First-principles data

[DFT-HSE06] tetragonal zinc cyanamide (I-42d), In substituting for Zn (In_Zn): (−1/+1) level relative to the valence band maximum = 3.11 eV, (−1/+1) level's depth below the conduction band minimum = 1.81 eV
[DFT-HSE06] wurtzite zinc sulphide, Zn-on-S antisite (Zn_S): (+1/+2) level relative to the valence band maximum = 1.98 eV, (+1/+2) level's depth below the conduction band minimum = 1.45 eV, (0/+1) level relative to the valence band maximum = 2.09 eV, (0/+1) level's depth below the conduction band minimum = 1.34 eV, (−1/0) level relative to the valence band maximum = 2.83 eV, (−1/0) level's depth below the conduction band minimum = 0.61 eV
[r2SCAN+rVV10 with HSE06 band edges] hexagonal actinium chloride (P6_3/m), interstitial Cl (Cl_i) (remark: further charges may be stable): (0/+1) level relative to the valence band maximum = 1.88 eV, (0/+1) level's depth below the conduction band minimum = 4.49 eV, (−1/0) level relative to the valence band maximum = 3.17 eV, (−1/0) level's depth below the conduction band minimum = 3.20 eV
[DFT-HSE06] monoclinic RbTi2Br9 (P2/c), Al substituting for Ti (Al_Ti) (remark: further charges may be stable): (−1/0) level relative to the valence band maximum = 0.80 eV, (−1/0) level's depth below the conduction band minimum = 1.89 eV
[DFT-HSE06] rhombohedral BaZr4(PO4)6 (R-3), Cl substituting for O (Cl_O), on the 18f position with (x, y, z) = (0.07, 0.22, 0.7): (−1/+1) level relative to the valence band maximum = 4.24 eV, (−1/+1) level's depth below the conduction band minimum = 2.19 eV
[r2SCAN with HSE06 band edges] monoclinic CdGeAsP (Cc), O substituting for As (O_As) (remark: further charges may be stable): (−1/+1) level relative to the valence band maximum = 0.58 eV, (−1/+1) level's depth below the conduction band minimum = 0.45 eV
[DFT-HSE06] ZnSc2S4 thiospinel, S monovacancy (V_S) (remark: further charges may be stable): (+1/+2) level relative to the valence band maximum = 1.50 eV, (+1/+2) level's depth below the conduction band minimum = 0.07 eV, (0/+1) level relative to the valence band maximum = 1.55 eV, (0/+1) level's depth below the conduction band minimum = 0.02 eV
[r2SCAN with HSE06 band edges] monoclinic Cu2HgSiSe3S (Cm), Al substituting for Si (Al_Si): (−1/0) level relative to the valence band maximum = 0.05 eV, (−1/0) level's depth below the conduction band minimum = 1.03 eV